La<sub>3</sub>Sb (Pm-3n) was studied in r2SCAN+rVV10, where its volume of the conventional unit cell (8 atoms) equals 258.3 Å³ and its volume per atom equals 32.29 Å³.
Ag<sub>15</sub>In<sub>4</sub>Al (P4/mmm) was studied in r2SCAN meta-GGA, where its volume of the conventional unit cell equals 360.2 Å³ and its number of formula units Z equals 1.
Sr<sub>3</sub>Bi<sub>2</sub>O<sub>6</sub> (I4/mmm) was studied in r2SCAN meta-GGA, where its volume of the conventional unit cell equals 392.9 Å³, its number of atoms in the cell equals 22 and its volume per atom equals 17.86 Å³.
Within SevenNet-0 (machine-learned potential), titania (P6<sub>2</sub>22) is found to have a volume of the conventional unit cell of 181.3 Å³ and a number of formula units Z of 3.